First-principles data

PET-OMAD-S+D3(BJ) (machine-learned potential) predicts that Bi4Sb4Se5STe6 [Pm] has a conventional cell volume of 558.0 Å³ and a number of formula units Z of 1.

LAK gives CrRuO4 [I4_1md] a conventional cell volume (24 atoms) of 253.0 Å³ and a volume per atom of 10.54 Å³.

HSE06 predicts that ordered Cd0.25Zn0.75O [P-4m2] has a conventional cell volume (8 atoms) of 103.3 Å³.

r²SCAN gives CrB-type VB [Cmcm] a conventional cell volume of 71.76 Å³ and a number of atoms in the cell of 8.

r²SCAN predicts that Mg3Zn2Sn [P4/mmm] has a conventional cell volume of 116.4 Å³, a number of formula units Z of 1 and a volume per atom of 19.40 Å³.

r2SCANh predicts that Ba2SrCaTe4 [P2/m] has a conventional cell volume of 314.8 Å³, a number of formula units Z of 1 and a volume per atom of 39.36 Å³.

HSEsol gives Yb2Ni12P7 [P-6] a conventional cell volume of 246.3 Å³ and a number of atoms in the cell of 21.

vdW-DF-cx predicts that LuSBr [Pmmn] has a conventional cell volume (6 atoms) of 160.6 Å³ and a volume per atom of 26.76 Å³.

r²SCAN predicts that V-phase Sc2AlSi2 has a conventional cell volume (Z = 2) of 173.3 Å³.

r²SCAN gives U3CS [C2] a conventional cell volume of 369.8 Å³ and a number of atoms in the cell of 20.

PET-MAD-S 1.6+D3(BJ) (machine-learned potential) gives Ag2SnGeBr6 [R3] a conventional cell volume (hexagonal axes, 30 atoms) of 929.1 Å³.

r2SCAN+rVV10 gives TlCuS [Pnma] a conventional cell volume of 250.6 Å³, a number of formula units Z of 4 and a volume per atom of 20.88 Å³.

PET-OMat-S (machine-learned potential) gives URuGa5 [P4/mmm] a conventional cell volume of 128.1 Å³, a number of formula units Z of 1 and a volume per atom of 18.30 Å³.

LDA gives HfSiC2 [R3m] a conventional cell volume (hexagonal axes) of 152.8 Å³, a number of formula units Z of 3 and a volume per atom of 12.74 Å³.

rVV10 predicts that PbZrCl6 [Pmma] has a conventional cell volume (Z = 2) of 445.4 Å³.

r²SCAN predicts that Ta4Si5As3 [P4mm] has a conventional cell volume of 190.3 Å³ and a number of formula units Z of 1.